{"compound": "Al4MnPd5", "space_group": "P4/mmm", "method": "PBEsol", "remark": "not the ground state", "volume of the unit cell (Z = 1) [Å³]": 141.4, "volume per atom [Å³]": 14.14}
{"compound": "CaIr3", "space_group": "P3m1", "method": "r²SCAN", "volume of the unit cell (12 atoms) [Å³]": 208.0}